Simulation summary

CuAu-ordered GaSb0.5As0.5 (P-4m2, #115) by r²SCAN -> band edge's slope at 300 K (valence edge at a fixed lattice) 0.11 meV/K, band edge's zero point shift (valence edge at a fixed lattice) 14 meV, band edge's shift at 300 K (valence edge at a fixed lattice) 39 meV